Computed values

According to TASK, ZrSiO4 (space group I41/amd) has a computed min. direct gap minus E_g (TASK mGGA) of 0.20 eV.